DFT results

crystal & symmetry & system & measured & functional & remark & result \\
\hline
SrPdZn & Pnma & - & - & DFT-r2SCAN & - & occupation n_4d per Pd atom 9.7; E$_{F}$-referenced center of mass of the occupied Pd 4d partial DOS -2.94 eV; occupation n_3d per Zn atom 10; E$_{F}$-referenced center of mass of the occupied Zn 3d partial DOS -7.37 eV \\
ordered Sr$_{0.5}$Ca$_{0.5}$Se & P6$_{3}$/mmc & - & - & r2SCAN+rVV10 shifted to the HSE06 gap & - & ordinary index n$_{o}$ at 589 nm (E ⊥ c) 2.31; refractive index at 589 nm for light polarized along c 2.38 \\
Ba$_{2}$HfTe$_{2}$S$_{2}$ & I4/mmm & conduction electrons & - & HSE06+SOC & - & 600 K Seebeck coefficient when doped to 1e+18 carriers per cubic centimeter -485 uV/K; 600 K Seebeck coefficient when doped to 1e+19 carriers per cubic centimeter -306 uV/K; 600 K Seebeck coefficient when doped to 1e+20 carriers per cubic centimeter -114 uV/K \\
Cd2Zn2Te3Se & C2 & - & - & r2SCAN+rVV10 & - & mean on-site interatomic force constant (IFC) for Cd 81 N/m; mean on-site interatomic force constant (IFC) for Zn 87 N/m; mean on-site interatomic force constant (IFC) for Te 118 N/m; mean on-site interatomic force constant (IFC) for Se 120 N/m \\
calcium palladium gallium silicide (CaPd$_{2}$GaSi) & P4/nmm & - & - & DFT-r2SCAN & - & magnitude of C$_{Q}$(Ga) 14.1 MHz; max. NQR freq. (Ga) 7.03 MHz; principal component of the electric field gradient at the silicon site -0.86 ×10²¹ V/m²; EFG asymmetry parameter η at the Si site 0.00 \\
ilmenite cadmium titanate & R-3 & conduction electrons & - & HSE06+SOC & - & 600 K Seebeck coefficient when doped to 1e+18 carriers per cubic centimeter -774 uV/K; 600 K Seebeck coefficient when doped to 1e+19 carriers per cubic centimeter -576 uV/K; 600 K Seebeck coefficient when doped to 1e+20 carriers per cubic centimeter -378 uV/K; 600 K Seebeck coefficient when doped to 1e+21 carriers per cubic centimeter -179 uV/K \\
ThTc2Si2 & I4/mmm & - & - & DFT-r2SCAN & metallic, and in good metals electrons carry most of the heat & ratio of bulk to shear moduli (K/G) 5.06; speed of longitudinal sound waves 4.69 km/s; shear wave velocity 1.86 km/s; average sound velocity 2.10 km/s; θ$_{D}$ 240 K; κ$_{L}$,min 0.69 W/(m K) \\
delafossite YCuO2 & R-3m & Y vacancy & - & DFT-HSE06 & - & (2-/3-) level relative to the valence band maximum 0.90 eV; (2-/3-) level's depth below the conduction band minimum 3.01 eV \\
SbAs & C2/m & - & - & r2SCAN+rVV10 & - & ω$_{p}$ 1.17 eV; Fermi velocity v$_{F}$ (rms) 5.66 ×10⁵ m/s; ρ$_{0}$ × λ 214 ×10⁻¹⁶ Ω m²; minimum plasma frequency 0.98 eV; highest plasma frequency ω$_{p}$ in any direction 1.32 eV; ρ × λ (best axis) 176 ×10⁻¹⁶ Ω m² \\
2H-MoTe2 & P63/mmc & K substituting for Mo, 1 in 8 & - & DFT (LDA) & doubtful: it includes the strain energy of another functional's geometry & ΔE$_{sub}$ 3.28 eV \\
BaSrNi4Si2 & P-6m2 & - & - & DFT-r2SCAN & metallic, and in good metals electrons carry most of the heat & ratio of bulk to shear moduli (K/G) 2.53; speed of longitudinal sound waves 4.76 km/s; shear wave velocity 2.42 km/s; average sound velocity 2.71 km/s; θ$_{D}$ 303 K; κ$_{L}$,min 0.75 W/(m K) \\
intermetallic Cu$_{3}$In & I4/mmm & - & - & r2SCAN+rVV10 & - & incompressibility 135 GPa \\
CaIr4Sn2Sb10 & P1 & - & - & r2SCAN+rVV10 & - & ρ 9.26 g/cm³; energy relative to the most stable decomposition products -7 meV atom⁻¹; cohesive energy E$_{c}$ 4.43 eV atom⁻¹ \\
rubidium potassium gold oxide (Rb$_{2}$K$_{6}$Au$_{2}$O) & P-31m & - & - & DFT-r2SCAN & - & ratio of absorption cross-section to particle volume for a small sphere suspended in water at wavelengths of 400 to 700 nm 21 μm²/μm³; ratio of absorption cross-section to particle volume for a small sphere suspended in water at wavelengths of 700 to 1350 nm 35 μm²/μm³ \\
Rb$_{2}$InBiIBr$_{5}$ & P1 & - & - & DFT-PBEsol & without LO-TO splitting & highest optical phonon frequency at Γ 143 cm-1 \\
Ti2InC & P63/mmc & - & - & r2SCAN+D3 & - & C$_{33}$ 280 GPa; C$_{44}$ 98.7 GPa; C$_{66}$ 122 GPa \\
Hf$_{4}$CN & Imma & - & - & DFT-r2SCAN & - & D(E$_{F}$) 0.61 per eV per atom \\
CaRh2GaSi & I4mm & - & - & DFT-r2SCAN & - & calcium 3d density of states at the Fermi energy per eV per calcium atom 0.34; rhodium 4d density of states at the Fermi energy per eV per rhodium atom 0.31; gallium 4s density of states at the Fermi energy per eV per gallium atom 0.066; gallium 4p density of states at the Fermi energy per eV per gallium atom 0.31; silicon 3p density of states at the Fermi energy per eV per silicon atom 0.31 \\
tetragonal Co2HoSi2 & I4/mmm & - & - & DFT-r2SCAN & metallic, and in good metals electrons carry most of the heat & electronic part of the thermal conductivity at 300 K derived from the electrical resistivity via the W–F law 58 W/(m K); ratio of bulk to shear moduli (K/G) 1.47; speed of longitudinal sound waves 6.26 km/s; shear wave velocity 3.74 km/s; average sound velocity 4.14 km/s; θ$_{D}$ 508 K; κ$_{L}$,min 1.3 W/(m K) \\
ordered Zr$_{0.5}$Ti$_{0.5}$O$_{2}$ & P2$_{1}$2$_{1}$2 & - & Zr0.5Ti0.5O2 (orthorhombic, Pbcn): density = 5.06 g/cm³ & DFT-r2SCAN & - & ρ 4.95 g/cm³; energy relative to the most stable decomposition products 56 meV atom⁻¹; cohesive energy E$_{c}$ 7.10 eV atom⁻¹ \\
intermetallic ErCoIn$_{5}$ & P4/mmm & - & - & r2SCAN+DMFT at 600 K with a fixed double counting & 4f levels left out & smaller of the magnetic-ion shares of the valence and conduction band edge states in DMFT, taken as 0 when no gap exists or a wide band sets it 0.00 % \\
intermetallic Rh$_{2}$Pd$_{3}$ & R-3m & -0.8% strain applied along the [1-100] axis & - & DFT-PBEsol & - & calculated bandgap 0.00 eV \\
BaSi2O2N2 & Pbcn & holes & - & r2SCAN+SOC & - & maximum power factor divided by relaxation time at 300 K 5.1 ×10¹⁰ W/(m K² s); maximum power factor divided by relaxation time at 600 K 14 ×10¹⁰ W/(m K² s); maximum power factor divided by relaxation time at 900 K 21 ×10¹⁰ W/(m K² s) \\
intermetallic SrZn$_{2}$Al & Pnma & - & - & DFT-r2SCAN & - & ω$_{p}$ 4.06 eV; Fermi velocity v$_{F}$ (rms) 6.20 ×10⁵ m/s; ρ$_{0}$ × λ 20.3 ×10⁻¹⁶ Ω m²; minimum plasma frequency 3.14 eV; highest plasma frequency ω$_{p}$ in any direction 4.74 eV; ρ × λ (best axis) 15.1 ×10⁻¹⁶ Ω m² \\